U2K2Se5 [Cmce] by r²SCAN+rVV10 → net moment 0.44 μB per atom
Ce4Sb3 [I-43d] by r2SCAN meta-GGA (remark: the magnetic order is undecided) → net moment 0.99 μB per atom
AlSnIr2Fe2Ti2 [P-4m2], -3% uniaxial strain along [110], other dimensions held by r2SCAN meta-GGA → net moment 0.13 μB per atom
Ga2Ti2Fe [P4/mbm] by GAM → net moment 0.35 μB per atom
GaMn2 [Pnma] by r2SCAN meta-GGA → net moment 0.00 μB per atom [experimental value: GaMn2 (D022, I4/mmm): saturation moment per atom 0.47 μB]
AgNiS2O8 [R-3] by r2SCAN meta-GGA → net moment 0.00 μB per atom
hafnium tin carbide MAX phase by r²SCAN+rVV10 → net moment 0.00 μB per atom
OsYCa2O6 [P2_1/c] by r2SCAN meta-GGA → net moment 0.00 μB per atom